Calculated properties

Crystal & Symmetry & Case & Functional & Remark & Result \\
\hline
hexagonal Pd₆Ga₂As & P6̄2m & - & r2SCAN & - & mean imaginary dielectric constant ε₂ due to interband transitions at wavelengths of 800 to 2500 nm 25 \\
tetragonal Pd₃CuAl₄ & P4/mmm & - & r2SCAN & - & orbital-resolved DOS at EF for Pd 4d (eV⁻¹ per Pd atom) 0.18; orbital-resolved DOS at EF for Cu 3d (eV⁻¹ per Cu atom) 0.062; orbital-resolved DOS at EF for Al 3p (eV⁻¹ per Al atom) 0.27 \\
rhombohedral Sc₈PTe₃S₃ & R3̄m & - & r2SCAN & - & ⟨V_Bader⟩(Sc) 13.6 Å^3; ⟨V_Bader⟩(P) 27.6 Å^3; ⟨V_Bader⟩(Te) 37.8 Å^3; ⟨V_Bader⟩(S) 27.3 Å^3 \\
tetragonal SrWNiP₂ & I4̄m2 & - & r2SCAN & - & B0 89 GPa \\
monoclinic Ta₂Mo₂C₃ & C2/m & - & r2SCAN & - & tantalum phonon band centre 147 cm-1; molybdenum phonon band centre 196 cm-1; carbon phonon band centre 624 cm-1 \\
trigonal AlSiP & P3m1 & O-on-P substitution, Wyckoff position 1b at (1/3, 2/3, 0.09) & r2SCAN with HSE06 band edges & - & (+/0) CTL above the VBM 1.19 eV; (+/0) CTL below the CBM 0.46 eV \\
orthorhombic Cs₇Au₅O₂ & Immm & - & HSE06+SOC & - & relaxation-time-normalized electrical conductivity of the undoped crystal parallel to the a axis at 900 K 0.00033 ×10¹⁸ per Ω m s; undoped electrical conductivity over relaxation time along the b axis at 900 K 0.00029 ×10¹⁸ per Ω m s; c-axis electrical conductivity per relaxation time σ/τ of the undoped material at 900 K 0.00013 ×10¹⁸ per Ω m s \\
orthorhombic CuSbS & Pnma & - & r2SCAN & - & σ_abs/V for a small spherical nanoparticle in water at λ = 400–700 nm 9.8 μm²/μm³; σ_abs/V for a small spherical nanoparticle in water at λ = 700–1350 nm 2.7 μm²/μm³ \\
hexagonal HfAgGa & P6̄m2 & - & r2SCAN & - & reflectance dip wavelength 740 nm; reflectivity at the dip wavelength 51 % \\
RhPd3B2 & Pm & - & r2SCAN & - & orbital-resolved DOS at EF for Rh 4d (eV⁻¹ per Rh atom) 0.40; orbital-resolved DOS at EF for Pd 4d (eV⁻¹ per Pd atom) 0.16; orbital-resolved DOS at EF for B 2p (eV⁻¹ per B atom) 0.15 \\
tetragonal AuGaS₂ & I4̄2d & - & LDA & - & ΔEf -0.4 eV per atom \\
monoclinic sodium silicide & C2/c & - & r2SCAN shifted to the HSE06 gap & - & theoretical optical absorption onset relative to Eg 0.15 eV; absorption threshold for vertical transitions at α = 10 μm⁻¹ 2.16 eV; coefficient of direct absorption for 589 nm light 9.0 per μm; ideal PCE at 0.5 μm absorber thickness (direct transitions only) 24.3 % \\
orthorhombic Fe₁₄CoAl & Cmmm & - & r2SCAN & - & B0 173 GPa \\
monoclinic MgSb₂Se₄ & C2/m & free holes & r2SCAN+SOC & The undoped crystal's own electrons and holes change the coefficient by 10 μV/K or more up to 10¹⁸ per cm³ at 900 K, and the second set's often at heavier doping and lower temperature too. Those values hang on the gap, and on giving electrons and holes the same relaxation time. r2SCAN usually makes a gap too narrow. HSE06 gives these bands a gap of 1.21 eV & Seebeck coefficient α for a doping density of 1e+18/cm³ at 600 K 571 μV/K; Seebeck coefficient α for a doping density of 1e+19/cm³ at 600 K 373 μV/K; Seebeck coefficient α for a doping density of 1e+20/cm³ at 600 K 186 μV/K; Seebeck coefficient α for a doping density of 1e+21/cm³ at 600 K 80 μV/K \\
monoclinic RaPbS₂ & P2₁/c & - & r2SCAN & - & D_calc 6.19 g/cm³; E_hull (compound itself excluded from the hull) -9 meV per atom; cohesion energy 4.02 eV per atom \\
tetragonal Sc₂Mg₂CuAu₂Zn & P4̄m2 & - & r2SCAN & - & ε2 at 3 eV excluding the intraband (Drude) term 9.2; ε2 at 5 eV excluding the intraband (Drude) term 7.7 \\
N_Si at the 7-fold CoSi₂/Si(001) interface & - & 2D concentration of 1.69×10¹⁴ atoms per cm² & HSE06 & another sort of site lies lower; the contact is strongly strained; a lone dopant may differ; an idealized interface; the same calculation in r2SCAN failed its lab check & interface segregation energy with respect to a bulk-like site in CoSi₂ -2.93 eV \\
KAu2AsS4 & I222 & - & r2SCAN+SOC & - & SOC-induced valence-band spin splitting 33 meV; VB spin-splitting coefficient α 0.27 eV Å; spin-orbit-induced spin splitting in the conduction band 2 meV; conduction band spin splitting parameter αc 0.15 eV Å \\
GaAsO4 & Cmmm & on the lattice of AlAsO4 & r2SCAN & doubtful: two programs disagree under PBEsol & theoretical band-gap energy 2.2 eV \\
monoclinic V₂O₃(SeO₃)₂ & P2₁/c & S-on-O substitution, crystallographic site 4e, x/a = 0.06, y/b = 0.54, z/c = 0.84 & HSE06 & further charges may be stable & (4+/2+) CTL above the VBM 1.64 eV; (4+/2+) CTL below the CBM 1.67 eV; (2+/0) CTL above the VBM 1.78 eV; (2+/0) CTL below the CBM 1.53 eV \\
tetragonal AgInBi₂ & P4/mmm & - & r2SCAN+rVV10 & - & optical reflectivity R at 450 nm 73 %; optical reflectivity R at 550 nm 70 %; optical reflectivity R at 633 nm 69 %; optical reflectivity R at 650 nm 68 % \\
monoclinic Na₃Pr₂NdSe₆ & C2/m & - & r2SCAN+rVV10 & - & effective mass of electrons 0.49 m_e \\
monoclinic Tb₂ErTm₃ & C2/c & neutral vacancy on the Er sublattice, Er-rich limit & r2SCAN & - & ΔM_tot (excluding 4f moments) 0.5 μB \\
tetragonal barium disulfide & I4/mcm & - & PBEsol on HSE06 bands+SOC & - & direction-averaged hole drift mobility at 300 K 26.53 cm²/(V s); basal-plane hole mobility at 300 K 35.03 cm²/(V s); hole drift mobility μp (∥ c, T = 300 K) 9.534 cm²/(V s) \\
Y12In3Al & P4/mmm & - & r2SCAN & - & B0 49 GPa \\
vertical CdBr₂/GeSe heterostructure of monolayers & - & - & r2SCAN+rVV10 & - & binding energy per unit area 13.1 meV Å⁻²; interfacial distance 3.44 Å; interface dipole Δ -0.101 eV \\
rhombohedral Ti₄MoC₅ & R3̄m & - & r2SCAN & - & real part of the dielectric function at 633 nm 8.6; Im(ε) at 633 nm 14 \\
orthorhombic NbV₄B₆ & Cmmm & - & r2SCAN & - & B0 289 GPa \\
rhombohedral InGa₆N₇ & R3m & - & r2SCAN & - & cell length a 3.233 Å; c lattice constant 55.73 Å; D_calc 6.235 g/cm³; avg. NN distance rNN 1.955 Å \\
hexagonal LaFe₄B & P6/mmm & - & r2SCAN & - & bare Drude plasma energy 2.96 eV; smallest principal value of unscreened ħω_p 2.55 eV; position of the lowest plasmon resonance 9.01 eV; αs (opaque sample) 42 %; T_lum (film thickness 10 nm) 20 %; hyperbolic bandwidth 0.00 eV \\
W2ReO9 & Cmmm & Nb substituting for W, 1 in 4 & r2SCAN & - & cell length a 7.432 Å; lattice parameter b 12.74 Å; c lattice constant 3.839 Å; mean dopant-site bond length (CN = 6) 1.979 Å; ΔV_atom/V_atom 1.488 % \\
rhombohedral MnAlCr₂Se₆ & R3 & temp. 300 K & r2SCAN & metallic, and in good metals electrons carry most of the heat; the lattice part leaves out scattering by electrons, so may be too high & lattice component of thermal conductivity (κl) 4.6 W/m·K; isotope-pure lattice thermal conductivity (LTC) 4.6 W/m·K; κ_lat (grain size 100 nm) 3.1 W/m·K; lattice thermal diffusivity (D_lat) 2.4 mm²/s; CV 1.90 MJ/(m³ K); Cv-weighted anharmonic phonon linewidth as % of frequency 1.6 \\